crystal & symmetry & case & method & frequency below which heat is carried in 100 nm grains (50%) [cm-1] & frequency below which heat is carried in 100 nm grains (90%) [cm-1] \\
\hline
ordered Hg$_{0.5}$Zn$_{0.5}$Te & R3m, No. 160 & temperature: 300 K & r2SCAN+rVV10 & 50 & 86 \\
Dy3CuSnSe7 & P63 & at 600 K & DFT (r2SCAN) & 32 & 96 \\
Ba3AlAs3 & Cmce & at 300 K & r2SCAN+rVV10 & 32 & 84 \\
Gd$_{4}$Zr$_{3}$O$_{12}$ & P$\bar{1}$, No. 2 & temperature: 300 K & DFT (r2SCAN) & 71 & 193 \\
matlockite-type BaIF & P4/nmm & at 600 K & r2SCAN+rVV10 & 53 & 94 \\
CaCuVTe$_{3}$ & P2$_{1}$/m, No. 11 & temperature: 300 K & r2SCAN+rVV10 & 40 & 102 \\
BaAs2O6 & P-31m & at 300 K & DFT (r2SCAN) & 120 & 362 \\
K6MgO4 & P63mc & at 300 K & DFT (r2SCAN) & 48 & 161 \\
strontium orthogermanate & Pna2$_{1}$, No. 33 & temperature: 300 K & DFT (r2SCAN) & 46 & 133 \\
Mg2GaSbO6 & R3 & at 300 K & DFT (r2SCAN) & 107 & 210 \\
FeTh$_{2}$S$_{5}$ & C2/c, No. 15 & temperature: 600 K & DFT (r2SCAN) & 42 & 130 \\
NiIn$_{2}$SnO$_{6}$ & R3, No. 146 & temperature: 300 K & r2SCAN+U & 83 & 204 \\
SrCaZnSb$_{2}$ & Cmc2$_{1}$, No. 36 & temperature: 600 K & r2SCAN+rVV10 & 52 & 148 \\